Calculated properties

BaAg₂SiSTe₃ (P1), Bi dopant on a Te site (Bi_{Te}) (site 3 of 3), 8.33% Bi doping
functional: hybrid DFT (HSE06)
calculated occupied-unoccupied gap: 0.497 eV
M_tot per cell: 1 μ_B
highest spin moment of any atom: 0.288 μ_B

AgMgCr₄Se₈ (F4̄3m), temp. 300 K
functional: DFT (r2SCAN)
force from third-order IFCs as % of that from second-order IFCs at classical thermal displacements: 19
percentage contribution of four-phonon processes to the scattering of heat-carrying phonons: 8
coherence contribution to lattice thermal conductivity in percent: 3

TiRh₃In₂ (P4/mmm)
functional: hybrid DFT (HSE06)
calculated band gap: 0.00 eV

Pd2Au8InSn (P-1), -2.25% biaxial strain in the (001) plane
functional: DFT (r2SCAN)
unit-cell edge length a: 5.131 Å
lattice constant b: 6.170 Å
c: 7.259 Å
mass per unit volume: 15.89 g/cm³
average nearest-neighbor distance: 2.796 Å
smallest first-neighbour distance of tin: 2.779 Å